Calculations on the Mn-Co compound MnCo7 (No. 229) with DFT (r2SCAN) yield a magnetic moment per formula unit of 16.99 μB.
Calculations on GeO6RuTi (No. 4) with DFT (r2SCAN) yield a magnetic moment per formula unit of 0.00 μB.
Calculations on B2CNi2Tm (No. 139) with vdW-DF-cx (remark: 4f moments left out) yield a magnetic moment per formula unit of 0.00 μB.
With DFT (r2SCAN), we obtain for the Au-Ti-Al compound Au2TiAl (No. 225) a magnetic moment per formula unit of 0.00 μB.
With DFT (r2SCAN), we obtain for ScRu3Ge (scandium ruthenium germanide) (No. 174) a magnetic moment per formula unit of 0.00 μB.
With r²SCAN+U, we obtain for BaMo2O4 (barium molybdenum oxide) (No. 2) a magnetic moment per formula unit of 0.00 μB.
With MVS, we obtain for SrSc2FeO6 (strontium scandium iron oxide) (No. 148) (remark: another spin order may be lower) a magnetic moment per formula unit of 4.00 μB.
With r²SCAN+rVV10, we obtain for KMoO5Sb (No. 14) a magnetic moment per formula unit of 0.00 μB.
Calculations on hexagonal CuFeO2 with r²SCAN+U yield a magnetic moment per formula unit of 0.00 μB.
With DFT (r2SCAN), we obtain for F2O3ScTa (No. 9) a magnetic moment per formula unit of 0.00 μB.
With r²SCAN+rVV10, we obtain for Bi2Se3 (bismuth selenide) (No. 70) a magnetic moment per formula unit of 0.00 μB.
Calculations on Li2US3 (lithium uranium sulfide) (No. 12) with DFT (r2SCAN) (remark: the magnetic order is undecided) yield a magnetic moment per formula unit of 2.00 μB.
Calculations on Br2F2Ru (No. 65) with MS-PBEl (remark: not the ground state) yield a magnetic moment per formula unit of 2.0 μB.
With r²SCAN+rVV10, we obtain for CrHO2 (No. 205) a magnetic moment per formula unit of 3.0 μB.
With revPBE, we obtain for monoclinic BiMnO3 (No. 15) a magnetic moment per formula unit of 4.0 μB.
Calculations on Sc2MgS (scandium magnesium sulfide) (No. 160) with DFT (r2SCAN) yield a magnetic moment per formula unit of 0.00 μB.
Calculations on AgBCd2S4 (No. 31) with DFT (r2SCAN) yield a magnetic moment per formula unit of 0.00 μB.
With r²SCAN+rVV10, we obtain for KReO4 (potassium rhenium oxide) (No. 141) a magnetic moment per formula unit of 0.00 μB.
With hybrid DFT (HSE06), we obtain for Al4V2O9 (aluminum vanadium oxide) (No. 165) a magnetic moment per formula unit of 0.00 μB.
With DFT (r2SCAN), we obtain for Cs2CaVF6 (cesium calcium vanadium fluoride) (No. 225) a magnetic moment per formula unit of 0.00 μB.
With r²SCAN+U, we obtain for Sr4Mn3Ge3O15 (P63/m) a magnetic moment per formula unit of 11.0 μB.
Calculations on La3Hf4N3 (lanthanum hafnium nitride) (No. 147) with DFT (r2SCAN) yield a magnetic moment per formula unit of 0.65 μB.
Calculations on Cd5Cl6MgP2 (No. 164) with r²SCAN+rVV10 yield a magnetic moment per formula unit of 0.00 μB.
Calculations on Ba2Ni2GeP (Pnma) with r²SCAN+rVV10 yield a magnetic moment per formula unit of 0.00 μB.
With DFT-PBE, we obtain for Sr2ZnAs2 (strontium zinc arsenide) (No. 59) a magnetic moment per formula unit of 0.00 μB.
Calculations on Cu2La4O8SSe2 (No. 68) with DFT (r2SCAN) yield a magnetic moment per formula unit of 0.00 μB.
Calculations on Sn2Te3 (tin telluride) (No. 166) with r²SCANh yield a magnetic moment per formula unit of 0.00 μB.
With DFT (r2SCAN), we obtain for L12 Al3Sc a magnetic moment per formula unit of 0.00 μB.
Calculations on MgAl2S4 (magnesium aluminum sulfide) (No. 160) with DFT (r2SCAN) yield a magnetic moment per formula unit of 0.00 μB.
Calculations on the Ca-Fe-Ga compound CaFe6Ga6 (No. 71) with DFT (r2SCAN) (remark: the magnetic order is undecided) yield a magnetic moment per formula unit of 0.00 μB.
Calculations on FrRbS (Pnma) with rev-vdW-DF2 yield a magnetic moment per formula unit of 0.00 μB.
With DFT (r2SCAN), we obtain for AgFHNO3 (No. 19) a magnetic moment per formula unit of 0.00 μB.